First-principles data

Compound & Space group & Case & Theory & Result \\
\hline
BaAu₂S₂ & I4₁/amd & p-type conduction & HSE06 with spin–orbit coupling & maximum power factor divided by relaxation time at room temperature 14 ×10¹⁰ W/(m K² s); maximum power factor divided by relaxation time at 600 K 30 ×10¹⁰ W/(m K² s); maximum power factor divided by relaxation time at 900 K 42 ×10¹⁰ W/(m K² s) \\
CdSnSiO5 & C2/c & at 4 GPa & HSE06 hybrid DFT & maximum distance from Si to its first-shell neighbors 1.631 angstrom; relative volume variation -3.883 % \\